Compound; Space group; Method; Volume [Å3/atom]
Re3NCl6; P-1; r²SCAN+rVV10; 23.8
Cr2S3; Pbcn; r2SCAN; 16.6
Lu2VAsO8; I-4m2; PBEsol; 12.7
CaC2-type LuC2; -; r²SCAN+rVV10; 12.6